We ran DFT (LDA) on the indium thallium sulfide InTlS2 [#140] and found that its unit cell volume (16 atoms) is 383.0 Å³.
When the lithium silver lead fluoride LiAgPbF6 [#149] is calculated with hybrid DFT (HSE06), the unit cell volume (Z = 1) is 133.1 Å³ and the volume per atom is 14.79 Å³.
We ran hybrid DFT (HSE06) on the calcium hafnium zirconium oxide Ca2HfZrO6 [#14] and found that its unit cell volume is 255.8 Å³, its number of formula units Z is 2 and its volume per atom is 12.79 Å³.
When Li2MgRu intermetallic [#225] is calculated with DFT (r2SCAN), the unit cell volume is 227.2 Å³ and the number of formula units Z is 4.
When the cesium rubidium hafnium chloride CsRbHfCl6 [#163] is calculated with r²SCAN+rVV10, the unit cell volume (Z = 2) is 635.2 Å³.
When the aluminum bismuth oxide AlBiO4 [#63] is calculated with DFT (r2SCAN), the unit cell volume is 287.6 Å³, the number of atoms in the cell is 24 and the volume per atom is 11.98 Å³.
We ran DFT (r2SCAN) on the copper zinc antimonide CuZnSb [#216] and found that its unit cell volume is 221.9 Å³ and its number of formula units Z is 4.
We ran SCAN+rVV10 on BaBeAsH [#156] and found that its unit cell volume (Z = 1) is 73.13 Å³.